Simulation summary

| crystal | space group | functional | volume per atom [Å³ per atom] |
|---|---|---|---|
| Zr2Pd3In | P-3m1 | DFT (r2SCAN) | 18 |
| BaYPdTe3 | Cmcm | r²SCAN+rVV10 | 31 |